DFT results

At the r²SCAN level, thorium titanium niobium antimonide (Th2TiNbSb2) (Immm) shows a magnetization M of 0.05 Bohr magnetons per atom.